Simulation summary

| Formula | Space group | Theory | Result |
|---|---|---|---|
| RbMnP | P4/nmm | r2SCAN with spin–orbit coupling | magnetic anisotropy constant 0.33 MJ/m³; magnetic anisotropy energy 0.15 meV per magnetic atom |
| CaFeCoSi₂ | I-4m2 | r2SCAN with spin–orbit coupling | magnetic anisotropy constant 0.28 MJ/m³; magnetic anisotropy energy 0.13 meV per magnetic atom |
| CrRu3Ga2 | P4/mmm | r2SCAN with spin–orbit coupling | magnetic anisotropy constant 1.18 MJ/m³; magnetic anisotropy energy 0.59 meV per magnetic atom; magnetic anisotropy field 14 T; magnetic hardness parameter 5.77; bound on the energy product 9 kJ/m³; spin magnetisation 0.21 T |
| SrMnFeC₂ | I-4m2 | r2SCAN with spin–orbit coupling | magnetic anisotropy constant 1.24 MJ/m³; magnetic anisotropy energy 0.26 meV per magnetic atom; spin magnetisation 0.18 T |
| Fe₄CoGa₂ | R-3m | r2SCAN with spin–orbit coupling | magnetic anisotropy constant -0.87 MJ/m³; magnetic anisotropy energy -0.093 meV per magnetic atom; spin magnetisation 1.57 T |
| Fe7Pt6 | R-3m | r2SCAN with spin–orbit coupling | magnetic anisotropy constant 5.38 MJ/m³; magnetic anisotropy energy 0.84 meV per magnetic atom; magnetic anisotropy field 9.2 T; magnetic hardness parameter 1.77; bound on the energy product 429 kJ/m³; spin magnetisation 1.47 T |
| FeScF₆ | Fm-3m | r2SCAN with spin–orbit coupling | magnetic anisotropy constant -0.077 MJ/m³; magnetic anisotropy energy -0.059 meV per magnetic atom |
| TiMnFe₂ | P4/mmm | r2SCAN with spin–orbit coupling | magnetic anisotropy constant 0.49 MJ/m³; magnetic anisotropy energy 0.053 meV per magnetic atom; magnetic anisotropy field 0.83 T; magnetic hardness parameter 0.53; bound on the energy product 435 kJ/m³; spin magnetisation 1.48 T |
| Co₂Ni₅Pd₂ | C2/m | r2SCAN with spin–orbit coupling | magnetic anisotropy constant 0.74 MJ/m³; magnetic anisotropy energy 0.070 meV per magnetic atom; magnetic hardness parameter 1.06; bound on the energy product 164 kJ/m³; spin magnetisation 0.91 T |
| Nb₃MnFe₈ | R3m | r2SCAN with spin–orbit coupling | magnetic anisotropy constant 0.19 MJ/m³; magnetic anisotropy energy 0.022 meV per magnetic atom; magnetic anisotropy field 0.33 T; magnetic hardness parameter 0.34; bound on the energy product 299 kJ/m³; spin magnetisation 1.46 T |
| MnCl₄ | P2/c | r2SCAN with spin–orbit coupling | magnetic anisotropy constant 0.057 MJ/m³; magnetic anisotropy energy 0.041 meV per magnetic atom; spin magnetisation 0.31 T |
| Fe₆Pd₁₂Pt | R-3 | r2SCAN with spin–orbit coupling | magnetic anisotropy constant 1.26 MJ/m³; magnetic hardness parameter 1.23; bound on the energy product 207 kJ/m³; spin magnetisation 1.02 T |